r²SCAN gives orthorhombic Y4GaCTe [Cmcm, orthorhombic] a main component V_zz of the EFG tensor at Te of -9.33 ×10²¹ V/m² and a η_Q(Te) of 0.43.
r2SCAN with HSE06 band edges predicts that the Si(001)/CaGe interface has a barrier height Φ_Bn of 0.472 eV and a barrier height Φ_Bp of 0.647 eV.
r²SCAN gives monoclinic CsKCAs2 [Cm, monoclinic] ((1,1) superlattice) an atomic volume of 36.9 Å^3/atom.
r²SCAN gives orthorhombic KLiIn2O4 [Cmcm, orthorhombic] a splitting of the top two valence bands of 0.00 eV.
HSE06 + SOC gives holes in YAgO2 [P63/mmc] a thermoelectric power (TEP) at 600 K with doping of 1e+18 per cubic centimetre of 843 uV/K, a thermoelectric power (TEP) at 600 K with doping of 1e+19 per cubic centimetre of 644 uV/K, a thermoelectric power (TEP) at 600 K with doping of 1e+20 per cubic centimetre of 446 uV/K and a thermoelectric power (TEP) at 600 K with doping of 1e+21 per cubic centimetre of 245 uV/K.
r2SCAN+rVV10 predicts that orthorhombic Hg7Cd24WTe32 [P222, orthorhombic] has a density of 6.29 g/cc, a formation energy with respect to competing phases of 63 meV/atom, a cohesive energy of 2.33 eV/atom and a N(E_F) of 0.02 per eV per atom.
r2SCAN+rVV10 predicts that AlSb3Se6 [P21/m] has an energy above the convex hull of 95 meV/atom, a cohesive energy of 3.20 eV/atom, a density of 5.18 g/cc and a formation energy E_f calculated with spin–orbit coupling (SOC) of -0.364 eV/atom.
N12 gives orthorhombic HfTe3 [Cmcm, orthorhombic] a DOS within ~0.2 eV of E_F of 0.302 states/eV per atom.
r²SCAN gives monoclinic TiNb4Al [P2_1/m, monoclinic] a real part of the dielectric constant at a wavelength of 633 nm of -8.1 and an imaginary part of the dielectric function at 633 nm of 24.
RS-DDH gives rhombohedral Pb2SnBr6 [R-3m, rhombohedral] (pressure: 2 GPa) a theoretical band gap E_g of 3.12 eV.
HSE predicts that Cl replacing O (Cl_O) in triclinic NaPr(SeO4)2 [P-1, triclinic] (crystallographic site 2i, (x, y, z) = (0.27, 0.8, 0.98)) (remark: further charges may be stable; 4f levels left out) has an ε(+1/-1) − E_v of 2.76 eV and an E_c − ε(+1/-1) of 3.03 eV.
r²SCAN predicts that ZrGa3Al2 [Cmmm] has a main component V_zz of the EFG tensor at Zr of 1.89 ×10²¹ V/m², a η_Q(Zr) of 0.13, a magnitude of e²qQ/h at the Zr site of 8.04 MHz, a highest NQR transition frequency for Zr of 2.40 MHz, a main component V_zz of the EFG tensor at Al of 0.99 ×10²¹ V/m² and a η_Q(Al) of 0.51.
r²SCAN gives tetragonal Sc2CuAg [P4/mmm, tetragonal] a partial DOS of Sc 3d states at E_F per eV and Sc atom of 0.84, a partial DOS of Cu 3d states at E_F per eV and Cu atom of 0.11 and a partial DOS of Ag 4d states at E_F per eV and Ag atom of 0.058.
r2SCAN+rVV10 predicts that Zr5Sn4 [P63/mcm] has an atomic volume of 22.1 Å^3/atom.
r²SCAN gives tetragonal ZrTi2V [P4/mmm, tetragonal] an optical reflectivity R at 450 nm of 50 %, an optical reflectivity R at 550 nm of 50 %, an optical reflectivity R at 633 nm of 51 % and an optical reflectivity R at 650 nm of 51 %.
r2SCAN+rVV10 gives monoclinic C8H7KS2 [P2_1/c, monoclinic] a heat of formation of -0.13 eV/atom.
r2SCAN+rVV10 predicts that K2NaErCl6 [P21/c] (remark: 4f levels left out) has an energy above the convex hull of 5 meV/atom and a density of 2.95 g/cc.
r2SCAN+U gives monoclinic CaNi3(P2O7)2 [P2_1/c, monoclinic] a shear modulus of elasticity of 59.6 GPa, a Young's modulus E of 152 GPa, a Poisson's ratio of 0.27, a density of 3.87 g/cc, an inverse volume compressibility of 109 GPa and an elastic anisotropy index Aᵁ of 0.18.
vdW-DF3-opt2 gives rhombohedral SmGeO [R-3m, rhombohedral] an atomic volume of 18.5 Å^3/atom.
r2SCAN+rVV10 gives orthorhombic Bi5Nb3O15 [Pnc2, orthorhombic] a density of 8.03 g/cc.
PET-OMat-S (machine-learned potential) gives tetragonal Mo2Co [I4/mcm, tetragonal] a lowest zone-centre optic mode frequency (negative when imaginary) of 151.7 1/cm.
HSE gives cubic NbOsSb [F-43m, cubic] a theoretical lowest direct bandgap of 2.25 eV and a theoretical electronic band gap E_g with SOC included of 0.89 eV.
PBEsol+DMFT predicts that monoclinic SnMoSe4 [Cm, monoclinic] (pressure: 8 GPa) has a highest long-lived on-site d-electron moment in the paramagnetic (PM) phase of 0.125 μ_B, a maximum instantaneous local moment of a d shell of 1.774 μ_B and a quasiparticle mass enhancement factor m*/m_b of 1.064.
HSE06 + SOC gives orthorhombic AgAsS [Pnma, orthorhombic] an undoped c-axis Seebeck coefficient at 300 K of 126 uV/K, an undoped c-axis Seebeck coefficient at 600 K of 219 uV/K and an undoped c-axis Seebeck coefficient at 900 K of 256 uV/K.